Formula & Space group & Theory & States at the Fermi level [per eV per atom] \\
\hline
tetragonal tantalum niobium selenide (TaNbSe) & P4/nmm & r2SCAN+rVV10 & 0.57 \\
CaAg10In2 & Fmmm & DFT-r2SCAN & 0.29 \\
Y4PdC2 & Cmcm & DFT-r2SCAN & 0.64 \\
orthorhombic In$_{3}$Sn intermetallic & Immm & DFT-r2SCAN & 0.46 \\
hexagonal Gd$_{2}$Tl intermetallic & P6$_{3}$/mmc & DFT-r2SCAN & 0.80 \\
cubic europium rhenium oxide (Eu$_{4}$Re$_{6}$O$_{19}$) & I23 & DFT-r2SCAN & 0.79 \\
Y2Ru2In & Immm & DFT-r2SCAN & 0.68 \\
ScAu & Pnma & DFT-r2SCAN & 0.89 \\